DFT results

formula, space group, theory, result
cubic RbCdCl₃, "Pm3̄m, cubic", DFT (PBE), conventional cell volume 146.3 Å³; number of atoms in the cell 5
Cs₂CdBr, "Cmcm, orthorhombic", HSE06 hybrid DFT, conventional cell volume 876.5 Å³; number of atoms in the cell 16; volume per atom 54.78 Å³
AlSi3C3N, C2221, r2SCAN+D4, conventional cell volume 329.6 Å³; number of formula units Z 4
Mo₂TaSi₃, "Amm2, orthorhombic", WC, conventional cell volume 175.4 Å³; number of atoms in the cell 12